Q: What does r2SCAN+U+rVV10 give for NiC₄O₄·4H₂O (C2/c)?
A: The electron density-of-states effective mass is 4.5 m₀, the N_C (300 K) is 2.4e+20 per cm³, the energy separation to the next conduction band of the same spin is 0.05 eV, the hole effective mass is 2.8 m₀, the hole DOS mass m_dh is 4.0 m₀ and the VB effective density of states at 300 K is 2e+20 per cm³.

Task: estimate the SCAN+rVV10 result for Sc₄AsS₃ (I4/mmm).
Answer: mean atomic volume 18.3 A^3/atom

Q: What does r2SCAN+rVV10 give for C18H18OSi (P21)?
A: The electron effective mass is 18.00 m₀.

Q: What does r2SCAN give for the 193Ir Mössbauer spectrum of CaIrIn (P-62m)?
A: The mean isomer shift δ with respect to metallic iridium is 0.98 mm/s.

Task: estimate the r2SCAN result for LiPdH (P4/mmm).
Answer: mean atomic volume 10.1 A^3/atom

Task: estimate the r2SCAN result for SmRu₄B₄ (I4₁/acd).
Answer: G 117 GPa, modulus of elasticity 304 GPa, Poisson's ratio 0.30, density 9.43 g/cm^3, bulk modulus 254 GPa and elastic anisotropy index Aᵁ 0.09

Q: What does HSE06 give for the cubic RuSe₂(1 1 0) surface (terminated by Se over Ru₂Se₂, from the bulk band edges)?
A: The valence band maximum below the vacuum level is 5.82 eV.

Q: What does r2SCAN+rVV10 give for the Y₃GeN₂(10-10) surface (P6₃/mmc)?
A: The surface energy γ is 1.33 J/m^2.

Q: What does r2SCAN+SOC give for Pd₃P₂Se₆S₂ (P-3m1) (remark: The undoped crystal's own electrons and holes change the coefficient by 10 μV/K or more up to 10¹⁸ per cm³ at 900 K, and the second set's often at heavier doping and lower temperature too. Those values hang on the gap, and on giving electrons and holes the same relaxation time. r2SCAN usually makes a gap too narrow. HSE06 gives these bands a gap of 2.07 eV)?
A: The intrinsic S_aa(900 K) is -640 μV K⁻¹ and the intrinsic Seebeck coefficient along the c axis at 900 K is -228 μV K⁻¹.

Q: What does HSE06 give for Mg₂Pd₄AuBi (R-3m)?
A: The calculated SOC-corrected band gap is 0.00 eV.

Q: What does r2SCAN+rVV10 give for CuSn2TeS3 (R-3m)?
A: The copper electric field gradient (V_zz) is 6.33 ×10²¹ V/m², the Cu quadrupolar asymmetry parameter η_Q is 0.00, the Cu quadrupolar coupling magnitude is 33.7 MHz, the frequency of the uppermost Cu NQR line is 16.8 MHz, the tellurium electric field gradient (V_zz) is 1.97 ×10²¹ V/m² and the Te quadrupolar asymmetry parameter η_Q is 0.00.

Q: What does r2SCAN give for Hf₂IrPt₅ (Pbam)?
A: The hafnium 5d density of states at the Fermi energy per eV per hafnium atom is 0.086, the iridium 5d density of states at the Fermi energy per eV per iridium atom is 0.79 and the platinum 5d density of states at the Fermi energy per eV per platinum atom is 0.42.

Q: What does HSE06 give for MnAl₂Te₄ (I-42m) (shear strain of +3.38% between the [001] and [110] directions)?
A: The calculated VBM–CBM gap is 2.04 eV.

Q: What does r2SCAN give for Cs₂KIn₃F₁₂ (R-3m)?
A: The per-atom electron population of the occupied In(5p) states is 0.5, the normalized first moment of the occupied In 5p projected density of states about the VBM is -2.43 eV, the per-atom electron population of the occupied F(2p) states is 5.7 and the normalized first moment of the occupied F 2p projected density of states about the VBM is -1.15 eV.

Task: estimate the r2SCAN+SOC result for MgCd₂Te₃ (Cc).
Answer: undoped conductivity σ divided by scattering time τ at 900 K 0.00026 ×10¹⁸ per Ω m s

Task: estimate the r2SCAN result for Ba₃InGaSi₂ (Imm2).
Answer: reflectance at a wavelength of 450 nm 44 %, reflectance at a wavelength of 550 nm 41 %, reflectance at a wavelength of 633 nm 41 % and reflectance at a wavelength of 650 nm 41 %

Task: estimate the r2SCAN result for Ba₂IrSi (P-3m1).
Answer: σ_abs/V for a small spherical nanoparticle in water at λ = 400–700 nm 15 μm²/μm³ and σ_abs/V for a small spherical nanoparticle in water at λ = 700–1350 nm 4.0 μm²/μm³

Task: estimate the r2SCAN+rVV10 result for PtAsTe₄ (C2/m).
Answer: ε_1 at 633 nm -17 and imaginary part of the dielectric function at 633 nm 25

Q: What does r2SCAN+rVV10 with HSE06 band edges give for hexagonal NbSe₂(0001)/orthorhombic Rb₂ZnCl₄(001) (remark: this method failed a lab check: a barrier's change between two metals on one substrate)?
A: The E_c − E_F at the interface is 4.37 eV and the E_F − E_v at the interface is 1.60 eV.

Q: What does r2SCAN give for Ti₄Co₅Zn (P4/mmm)?
A: The net spin moment is 0.00 μB/atom.

Q: What does r2SCAN give for V₂Co₁₂P₇ (P-6)?
A: The mean atomic volume is 11.1 A^3/atom.

Q: What does r2SCAN+rVV10 give for Hg₃TeS₂ (Cc)?
A: The C11 is 76.2 GPa, the C12 is 45.0 GPa, the C13 is 39.7 GPa, the C22 is 74.5 GPa, the C23 is 41.7 GPa and the C33 is 77.8 GPa.

Task: estimate the r2SCAN+D3(BJ) result for a free-standing 2D crystal of Ta₂Te₃ (P2₁/m) (1-layer).
Answer: energy of cleavage 0.46 J/m^2

Q: What does HSE06 give for Cu2SiSe3 (Imm2)?
A: The calculated smallest direct gap is 0.65 eV, the calculated SOC-corrected band gap is 0.62 eV, the density is 5.16 g/cm^3 and the signed distance to the hull of all other phases (positive above) is 13 meV atom⁻¹.
Experiment gives Cu2SiSe3 (β, monoclinic, Cc) a density of 5.15 g/cm³.

Task: estimate the r2SCAN+U and HSE06 result for InGaCr₂O₆ (R3).
Answer: strongest IR peak position 497 cm-1, maximum IR mode intensity 2953 km/mol, infrared intensity sum 7775 km/mol and highest polar LO phonon frequency 711 cm-1

Task: estimate the HSE06 result for gallium at the aluminum position (GaAl) in Al₂₅Hf₁₂.₅O₆₂.₅ glass (⟨…⟩ over sites) (remark: this method missed its lab check; a learned potential made the glass).
Answer: unrelaxed charge transition level from E_VBM, -1 → 0 in the -1 geometry 3.18 eV, E_c − E_vert(-1→0) 2.54 eV, unrelaxed charge transition level from E_VBM, -2 → -1 in the -2 geometry 2.44 eV and E_c − E_vert(-2→-1) 3.29 eV

Task: estimate the r2SCAN with HSE06 band edges result for Sr on In's site in Sr2InNbO6 (P21/c) (remark: further charges may be stable).
Answer: number of unpaired electrons in the +1 charge state 0.00, number of unpaired electrons in the 0 charge state 1 and number of unpaired electrons in the -1 charge state 0.00

Q: What does r2SCAN+D4 give for PtAlGeIrTe₂ (P2₁/c)?
A: The density is 10.07 g/cm^3 and the signed distance to the hull of all other phases (positive above) is 77 meV atom⁻¹.

Task: estimate the r2SCAN+rVV10 result for the SnGeTe₂(0 0 1) surface (Pnma) (terminated by Ge over Te).
Answer: cleavage energy per unit area 15.3 meV/Å^2 and mean in-plane tensile surface stress 0.1 N/m

Q: What does r2SCAN give for Y₂PtGa (P2₁/m)?
A: The mean net atomic charge of Y from Bader analysis is 1.66 e, the mean net atomic charge of Pt from Bader analysis is -2.20 e and the mean net atomic charge of Ga from Bader analysis is -1.11 e.

Q: What does r2SCAN+rVV10 give for KHg2SeBr8 (P-1)?
A: The potassium electric field gradient (V_zz) is -2.21 ×10²¹ V/m², the K quadrupolar asymmetry parameter η_Q is 0.47, the K quadrupolar coupling magnitude is 3.23 MHz, the frequency of the uppermost K NQR line is 1.67 MHz, the selenium electric field gradient (V_zz) is -46.4 ×10²¹ V/m² and the Se quadrupolar asymmetry parameter η_Q is 0.07.

Task: estimate the r2SCAN+rVV10 result for Tl₃MnAl₂Te₆ (C2/m).
Answer: shortest Al–Te bond length 2.81 angstrom, shortest Mn–Te bond length 2.85 angstrom and shortest Tl–Te bond length 3.33 angstrom